Formula	Space group	System	Functional	Remark	Calculated electronic band gap [eV]
NaGaSe2	I-42d	-	PBEsol+D3	doubtful: it relaxed to a cell whose proportions differ from the given one's by over 8%	1.6
Ca4SbAsN	Cmcm	-	HSE06 hybrid DFT	-	0.0
KNa3H2O2Cl2	Pm	-	DSH	-	8.3
RbPbNpCl6	P-31c	-	HSE06 hybrid DFT	-	3.8
Ta5Mo4Pt	P4/mmm	(101) face, 6.3 Å thick film	HISS	-	0.0
TiFeIrIn	F-43m	-	HSE06 hybrid DFT	-	1.1
Zr3NbCu2	P4/mmm	-	HSE12s	-	0.0
C6H3KN8O9	P-1	-	HSE06 hybrid DFT	-	3.1
RbBrF2	R-3m	-	PBEsol+D3	-	2.6
Tl2CdVF6	Fm-3m	-	HSE06 hybrid DFT	-	1.5
GaAl3B2P6	P3m1	-	DFT (PBEsol)	-	0.7
Sr2BiGeSe5	Cmc21	-	HSE06 hybrid DFT	-	0.0